First-principles data

compound	space group	theory	result
IrRh₃	I4/mmm	r²SCAN+rVV10	conventional cell volume (8 atoms) 110.3 Å³
PdPtSe2	P42/m	r2SCAN meta-GGA	conventional cell volume 320.5 Å³; number of atoms in the cell 16
NiIBr	P63mc	r²SCAN+rVV10	conventional cell volume (Z = 2) 157.4 Å³; volume per atom 26.24 Å³
anti-ReO3 copper(I) nitride	-	DFT-LDA	conventional cell volume (Z = 1) 52.36 Å³
Pd₂Cu₇Sn₃	Imm2	DFT (PBEsol)	conventional cell volume 341.4 Å³; number of atoms in the cell 24
Mg₂CdZnS₄	C2/m	r2SCAN meta-GGA	conventional cell volume 287.4 Å³; number of formula units Z 2; volume per atom 17.96 Å³
KLi2F3	I4/mmm	HSE06 hybrid DFT	conventional cell volume (12 atoms) 139.6 Å³
TaNbVWTe8	Cm	rVV10	conventional cell volume (24 atoms) 655.5 Å³; volume per atom 27.31 Å³